Simulation summary

We ran r2SCAN meta-GGA on sodium europium boride (NaEuB12) (space group Fm-3m) and found that its energy above the hull (EAH) is 0.0 meV atom⁻¹, its energy of cohesion is 5.88 eV per atom, its electronic DOS g(EF) is 0.13 per eV per atom, its Sommerfeld parameter γ from the bare DOS at EF is 4.2 mJ/(mol K²) and its density is 3.55 g/cm3.
When CoNi4Cu5 (space group C2/m) is calculated with PBEsol+DMFT, the Sommerfeld coefficient γ is 118.8 mJ/(mol K²).
When scandium tin oxide (ScSnO2) (space group R-3m) is calculated with r²SCAN, harmonic, the ω_upper/ω_lower of the lowest phonon gap (r2SCAN, 1 if none) is 1.09, the zero-point energy (r2SCAN) is 53.0 meV atom⁻¹ and the DFT (r2SCAN) vibrational entropy at T = 298 K is 96.8 J/(mol K).
When Se42Sb25Si20Ge13 glass is calculated with r²SCAN+rVV10 (remark: a learned potential made the glass), the S_vib at T = 300 K is 4.58 k_B per atom and the phonon zero-point energy is 32.2 meV atom⁻¹.
When intermetallic Ag4Al3 (space group C2/m) is calculated with r2SCAN meta-GGA, the energy above the hull (EAH) is 22 meV atom⁻¹, the energy of cohesion is 3.21 eV per atom, the electronic DOS g(EF) is 0.28 per eV per atom, the Sommerfeld parameter γ from the bare DOS at EF is 4.62 mJ/(mol K²) and the density is 7.39 g/cm3.
When Sc8C3OS3 (space group R-3m) is calculated with r2SCAN meta-GGA, the energy above the hull (EAH) is 27 meV atom⁻¹, the energy of cohesion is 6.12 eV per atom, the electronic DOS g(EF) is 0.35 per eV per atom, the Sommerfeld parameter γ from the bare DOS at EF is 12.4 mJ/(mol K²) and the density is 3.62 g/cm3.
We ran r2SCAN meta-GGA on Pd3Ti3Ge2Si (space group P-62m) and found that its energy above the hull (EAH) is 21 meV atom⁻¹, its energy of cohesion is 5.07 eV per atom, its electronic DOS g(EF) is 0.25 per eV per atom, its Sommerfeld parameter γ from the bare DOS at EF is 5.31 mJ/(mol K²) and its density is 7.71 g/cm3.
When C8H4MnO4 (space group P2/c) is calculated with r²SCAN+rVV10, the lattice vibrational entropy at 50 K is 19 J/(mol K), the lattice vibrational entropy at 100 K is 56 J/(mol K), the lattice vibrational entropy at 200 K is 129 J/(mol K), the lattice vibrational entropy at 298 K is 194 J/(mol K), the lattice vibrational entropy at 600 K is 360 J/(mol K) and the lattice vibrational entropy at 1000 K is 525 J/(mol K).